Simulation summary

α-AlLiH4 by r2SCAN, harmonic -> upper edge divided by lower edge of the lowest-frequency gap in the r2SCAN phonon spectrum (set to 1 without a gap) 1.13, zero-point energy (ZPE) calculated with r2SCAN 144.1 meV/atom, r²SCAN-calculated S_vib at 298 K 75.0 J/(mol K) [measured: standard entropy = 78.7 J/(mol K) (298 K)]